Computed values

Q: What does DFT (PBEsol) give for FeIr2Co (Pmmn, no. 59) (ε_biax = +2% in the (001) plane)?
A: The largest Fe–ligand distance in the first coordination shell is 2.708 Å and the (001) out-of-plane strain is -1.394 %.

Q: What does DFT (r2SCAN) give for orthorhombic iron disulfide (+1.2% strain applied along the [010] axis)?
A: The largest Fe–ligand distance in the first coordination shell is 2.249 Å and the avg. transverse strain ε_T is -0.098 %.